Calculated properties

## amorphous Al–O (40 at.% Al and 60 at.% O), point defect Pt_Al, mean of the individual site values
DFT-HSE06 results
remark: this method missed its lab check; a learned potential made the glass; often inside a band
vertical level above valence band (charge -2 to -3): 6.19 eV
vertical level below conduction band (charge -2 to -3): -0.73 eV

## amorphous Al–Si–O (25 at.% Al, 12.5 at.% Si and 62.5 at.% O), point defect H_i, mean of the individual site values
DFT-HSE06 results
remark: this method missed its lab check; a learned potential made the glass; HSE06 spreads holes too much in silica; only 3 of 6 sites gave a value
vertical level above valence band (charge 0 to +1): 0.05 eV
vertical level below conduction band (charge 0 to +1): 5.66 eV

## amorphous In–Ga–Zn–O (14.3 at.% In, 14.3 at.% Ga, 14.3 at.% Zn and 57.1 at.% O), point defect Au_i, mean of the individual site values
DFT-HSE06 results
remark: this method missed its lab check; a learned potential made the glass; often inside a band
vertical level above valence band (charge +2 to +3): -0.23 eV
vertical level below conduction band (charge +2 to +3): 2.92 eV

## amorphous La2Si2O7, Hf on La's site, mean over sites
DFT-HSE06 results
remark: this method missed its lab check; a learned potential made the glass
vertical level above valence band (charge 0 to +1): 2.78 eV
vertical level below conduction band (charge 0 to +1): 3.06 eV
vertical level above valence band (charge -1 to 0): 1.73 eV
vertical level below conduction band (charge -1 to 0): 4.10 eV

## amorphous La–Hf–O (18.2 at.% La, 18.2 at.% Hf and 63.6 at.% O), point defect S_O, mean of the individual site values
DFT-HSE06 results
remark: this method missed its lab check; a learned potential made the glass
vertical level above valence band (charge +1 to 0): 2.97 eV
vertical level below conduction band (charge +1 to 0): 2.36 eV
vertical level above valence band (charge 0 to +1): 0.32 eV
vertical level below conduction band (charge 0 to +1): 5.02 eV
vertical level above valence band (charge -1 to 0): 4.00 eV
vertical level below conduction band (charge -1 to 0): 1.35 eV

## amorphous Ga–O (40 at.% Ga and 60 at.% O), point defect V_O, mean of the individual site values
DFT-HSE06 results
remark: this method missed its lab check; a learned potential made the glass; only 2 of 6 sites gave a value
vertical level above valence band (charge -1 to -2): 4.87 eV
vertical level below conduction band (charge -1 to -2): -1.04 eV

## amorphous Zr–O (33.3 at.% Zr and 66.7 at.% O), point defect S_O, mean of the individual site values
DFT-HSE06 results
remark: this method missed its lab check; a learned potential made the glass
vertical level above valence band (charge +2 to +1): 4.93 eV
vertical level below conduction band (charge +2 to +1): 0.32 eV
vertical level above valence band (charge +1 to +2): 0.74 eV
vertical level below conduction band (charge +1 to +2): 4.46 eV
vertical level above valence band (charge +1 to 0): 3.54 eV
vertical level below conduction band (charge +1 to 0): 1.67 eV

## amorphous Al–Hf–O (25 at.% Al, 12.5 at.% Hf and 62.5 at.% O), point defect Al_Hf, mean of the individual site values
DFT-HSE06 results
remark: this method missed its lab check; a learned potential made the glass; only 3 of 6 sites gave a value
vertical level above valence band (charge 0 to -1): 3.26 eV
vertical level below conduction band (charge 0 to -1): 2.60 eV